Computed values

crystal; theory; remark; optical dielectric constant; static dielectric constant
glassy Hf0.53Zr0.26Al0.13Ba0.08O1.172N0.456; r2SCAN+rVV10; a learned potential made the glass; 4.94; 19.3
glassy As34Ge29S37; r2SCAN+rVV10; a learned potential made the glass; 8.50; 11.6